First-principles data

monoclinic B₃HoLi₆O₉ (P2₁/c), Ho-on-Li antisite (HoLi), site 4e at 0.43 0.0 0.32 | HSE06 hybrid DFT (remark: further charges may be stable; 4f levels left out) | transition level (+2/0) above E_v 5.10 eV | transition level (+2/0) below E_c 1.49 eV | transition level (0/−2) above E_v 5.98 eV | transition level (0/−2) below E_c 0.61 eV
orthorhombic B₂CsO₆Ta (Pmn2₁), interstitial H atom (Hᵢ) | r2SCAN with HSE06 band edges | transition level (+1/−1) above E_v 3.85 eV | transition level (+1/−1) below E_c 1.08 eV
MgNH (P6/m), Sc on Mg's site, site 6j at 0.07 0.43 0 | r2SCAN with HSE06 band edges (remark: further charges may be stable) | donor level (+1/0) above E_v 3.39 eV | donor ionization energy (+1/0) 0.12 eV
SrMg2S3 (P-3m1), N on S's site, site 2d at 1/3 2/3 0.8 | HSE06 hybrid DFT | triple donor level (+3/+2) above E_v 0.14 eV | triple donor level (+3/+2) below E_c 3.40 eV | acceptor ionization energy (0/−1) 0.99 eV | acceptor level (0/−1) below E_c 2.54 eV
BaB2Se4 (Cccm), interstitial H | HSE06 hybrid DFT | donor level (+1/0) above E_v 1.20 eV | donor ionization energy (+1/0) 1.34 eV | acceptor ionization energy (0/−1) 1.22 eV | acceptor level (0/−1) below E_c 1.32 eV
tetragonal Ag₂GeMgO₄ (I4̄), Mg-site Al (AlMg) | DD-RSH-CAM (remark: further charges may be stable) | donor level (+1/0) above E_v 3.36 eV | donor ionization energy (+1/0) 0.05 eV
ferroelectric orthorhombic HfO₂, interstitial P atom (Pᵢ) | r2SCAN with HSE06 band edges | transition level (−1/−3) above E_v 4.21 eV | transition level (−1/−3) below E_c 1.88 eV
beta-Ga2O3 (C2/m), Al on Ga's site next to N on O's site | r2SCAN meta-GGA (remark: Al_Ga–N_O(+4) has rearranged away from the named sites; Al_Ga–N_O(+3) has rearranged away from the named sites; the host may rearrange around Al_Ga–N_O(+4)) | transition level (+4/+3) above E_v 0.18 eV
cubic ordered Mg₀.₇₅Hg₀.₂₅S (P4̄3m), Mg-site Al (AlMg) | DD-RSH-CAM | donor level (+1/0) above E_v 3.76 eV | donor ionization energy (+1/0) 0.04 eV
CaMgB14 (Imma), Mg vacancy | r2SCAN with HSE06 band edges | double acceptor level (−1/−2) above E_v 1.33 eV | double acceptor level (−1/−2) below E_c 0.44 eV
Ba2LaNbO6 (C2/m), O vacancy, site 4i at 0.27 0 0.2 | DD-RSH-CAM (remark: further charges may be stable) | double donor level (+2/+1) above E_v 4.46 eV | double donor level (+2/+1) below E_c 1.28 eV | donor level (+1/0) above E_v 5.12 eV
K2TeO3 (P-3), Te on K's site, site 1b at 0 0 0.5 | r2SCAN with HSE06 band edges | transition level (+3/+1) above E_v 1.46 eV | transition level (+3/+1) below E_c 3.29 eV | transition level (+1/−1) above E_v 2.40 eV | transition level (+1/−1) below E_c 2.35 eV | double acceptor level (−1/−2) above E_v 3.72 eV | double acceptor level (−1/−2) below E_c 1.04 eV
orthorhombic Ca₂Si, Ca-site La (LaCa), site 4c at 0.02 0.25 0.18 | HSE06 hybrid DFT (remark: further charges may be stable) | donor level (+1/0) above E_v 0.71 eV | donor ionization energy (+1/0) 0.00 eV
tetragonal AgCu₂NbSe₄ (P4̄2m), missing Nb atom (VNb) | HSE06 hybrid DFT (remark: further charges may be stable) | triple acceptor level (−2/−3) above E_v 1.96 eV | triple acceptor level (−2/−3) below E_c 0.06 eV
La2AgP2O (C2/m), Ag vacancy | r2SCAN with HSE06 band edges | acceptor ionization energy (0/−1) 0.01 eV | acceptor level (0/−1) below E_c 0.56 eV
InGa3O6 (P-1), Cl on O's site, site 2i at 0.24 0.32 0.4 | HSE06 hybrid DFT (remark: further charges may be stable) | donor level (+1/0) above E_v 3.73 eV | donor ionization energy (+1/0) 0.03 eV
cubic Au₃NbTe₄ (P4̄3m), Te-site N (NTe) | r2SCAN+rVV10 with HSE06 band edges | acceptor ionization energy (0/−1) 0.05 eV | acceptor level (0/−1) below E_c 1.52 eV
monoclinic As₃Cd₂Ge₂P (C2), missing Cd atom (VCd) | HSE06 hybrid DFT (remark: further charges may be stable) | transition level (+2/0) above E_v 0.07 eV | transition level (+2/0) below E_c 0.74 eV | transition level (0/−2) above E_v 0.11 eV | transition level (0/−2) below E_c 0.70 eV
triclinic CsCa(N₃)₃·H₂O (P1̄), missing Cs atom (VCs) | r2SCAN with HSE06 band edges (remark: further charges may be stable) | acceptor ionization energy (0/−1) 1.55 eV | acceptor level (0/−1) below E_c 3.85 eV
cristobalite-like GeSe₂ (I4̄2d), Se-site Br (BrSe) | HSE06 hybrid DFT (remark: further charges may be stable) | transition level (+1/−1) above E_v 1.48 eV | transition level (+1/−1) below E_c 0.98 eV
trigonal BBrO₃Pb₂ (P321), missing O atom (VO) | DD-RSH-CAM (remark: further charges may be stable) | transition level (+2/0) above E_v 3.05 eV | transition level (+2/0) below E_c 2.21 eV
tetragonal HfO₄Si (I4₁/amd), Y–B complex (YHf–BSi) | PBE0 | acceptor ionization energy (0/−1) 1.94 eV | double acceptor level (−1/−2) above E_v 2.00 eV
orthorhombic Cd₂MgO₄Zn (Imma), Zn-site Li (LiZn) | r2SCAN with HSE06 band edges (remark: further charges may be stable) | acceptor ionization energy (0/−1) 0.17 eV | acceptor level (0/−1) below E_c 1.75 eV
wolframite-type NbO₄Sc (P2/c), native O interstitial (Oᵢ) | r2SCAN with HSE06 band edges | double donor level (+2/+1) above E_v 0.96 eV | double donor level (+2/+1) below E_c 4.17 eV | donor level (+1/0) above E_v 1.28 eV | donor ionization energy (+1/0) 3.85 eV | transition level (0/−2) above E_v 2.45 eV | transition level (0/−2) below E_c 2.68 eV
monoclinic I₃NdO₉ (P2₁/c), Nd-site Ca (CaNd) | r2SCAN with HSE06 band edges (remark: 4f levels left out) | transition level (+1/−1) above E_v 1.06 eV | transition level (+1/−1) below E_c 3.85 eV
KNaTe (Pnma), interstitial H | r2SCAN+rVV10 with HSE06 band edges | transition level (+1/−1) above E_v 1.62 eV | transition level (+1/−1) below E_c 1.28 eV
Sb2(SO4)3 (P21/c), Sn on Sb's site, site 4e at 0.12 0.2 0.44 | r2SCAN with HSE06 band edges | transition level (+1/−1) above E_v 1.96 eV | transition level (+1/−1) below E_c 3.62 eV
10H-CSi (P3m1), interstitial Li atom (Liᵢ) | r2SCAN with HSE06 band edges | donor level (+1/0) above E_v 2.84 eV | donor ionization energy (+1/0) 0.06 eV
BiZn2VO6 (P-1), Zn vacancy, site 2i at 0.28 0.91 0.59 | r2SCAN with HSE06 band edges (remark: further charges may be stable) | transition level (+2/−1) above E_v 1.03 eV | transition level (+2/−1) below E_c 3.01 eV | double acceptor level (−1/−2) above E_v 1.32 eV | double acceptor level (−1/−2) below E_c 2.72 eV
rhombohedral B₂BaHfO₆ (R3̄c), native O interstitial (Oᵢ) | r2SCAN with HSE06 band edges (remark: further charges may be stable) | donor level (+1/0) above E_v 0.70 eV | donor ionization energy (+1/0) 5.89 eV | transition level (0/−2) above E_v 2.17 eV | transition level (0/−2) below E_c 4.43 eV
triclinic O₁₂Sc₂Se₄Sr (P1̄), Sr-site Sm (SmSr) | HSE06 hybrid DFT (remark: 4f levels left out) | transition level (+1/−1) above E_v 3.39 eV | transition level (+1/−1) below E_c 2.24 eV | transition level (−1/−3) above E_v 4.03 eV | transition level (−1/−3) below E_c 1.59 eV
monoclinic ordered Sc₀.₂₅Ga₀.₇₅N (Cm), missing N atom (VN), site 2a at 0.06 0 0.71 | r2SCAN with HSE06 band edges (remark: further charges may be stable) | acceptor ionization energy (0/−1) 3.14 eV | acceptor level (0/−1) below E_c 0.25 eV